r2SCAN+rVV10 run on SrS₂ (strontium disulfide) (Immm) finished: electron density-of-states effective mass = 2.4 m_0, conduction band effective density of states Nc at 300 K = 9.2e+19 cm^-3, E_CB2 − E_CB1 = 2.77 eV, effective hole mass = 0.61 m_0, effective hole mass for density of states calculations = 1.1 m_0, effective valence band density of states (300 K) = 3.1e+19 cm^-3